Calculated properties

At the DFT (r2SCAN) level, RbLiCmO3 (Cmcm) shows an atomic volume of 16 Å³ per atom.

At the r²SCAN+rVV10 level, Mg2HgZn2Se5 (I-4m2) (at 300 K) shows a third-order force as a percentage of the second-order force for classical thermal displacements of 23, a % of heat-carrying phonon scattering from 4ph processes of 25 and a percentage contribution of tunneling to thermal conductivity of 5.

According to DFT (r2SCAN), hexagonal ordered YTe₀.₅S₀.₅ (P6₃/mmc) has a bulk modulus B0 of 80 GPa.

According to DFT (r2SCAN), S incorporated on the Cl sublattice (S_Cl) in a sheet of LiO₂Cl (site fraction 1/8) (remark: doubtful) has an EA of 2.8 eV.

At the DFT (r2SCAN) level, Ca3N2 (Ia-3) shows a net magnetization of 0.0 μB/atom.

According to hybrid DFT (HSE06), Os2AlInO8 (P-1) has a largest on-site spin moment of 1.546 Bohr magnetons.

According to r²SCAN+rVV10, the Li (100)/Ti₅Si₄ (101) interface has an ideal work of separation (W_sep) of 2.07 J/m², a minimum atom–atom distance between film and substrate of 2.47 Å and a Φ(film) − Φ(substrate) of -1.66 eV.

At the MACE-MPA-0 (machine-learned potential) level, As substituting for S in a sheet of NbS2 (1 in 24) (remark: doubtful: the cells may differ in a second way, such as a distortion that only some of them made, so their differences needn't come from the stated change) shows an energy of substitution of 1.5 eV.

At the r²SCAN with HSE06 band edges level, an interstitial H atom (Hᵢ) in monoclinic Ba₂Ti₄O₉F₂ (C2/m) (remark: further charges may be stable) shows an unpaired-electron count n_unp at a net charge of +1 of 0.00 and an unpaired-electron count n_unp at a net charge of 0 of 1.

At the DFT (r2SCAN) level, rhombohedral Sr₂NiRuZn₆ (R3̄m) shows a C11 of 102 GPa, a C12 of 43.2 GPa, a C13 of 57.3 GPa, a C33 of 87.1 GPa, a C44 of 45.5 GPa and a C14 of -24.7 GPa.

According to DFT-PBEsol, monoclinic ordered Cs₂CaTe₁.₅S₀.₅ (Cm) has an electron effective mass of 0.30 m0.

At the DFT (r2SCAN) level, the 121Sb Mössbauer spectrum of trigonal LaSb₂O₆ (P3̄1m) shows a Sb isomer shift relative to InSb of 2.70 mm/s, an antimony nuclear quadrupole coupling e²Qq of -2.00 mm/s, an antimony electric field gradient (Vzz) of 4.56 ×10²¹ V/m² and a η of the EFG at Sb of 0.00.